formula	space group	functional	volume of the unit cell (4 atoms) [Å³]
TaNbC2	P-6m2	vdW-DF-C09	45.70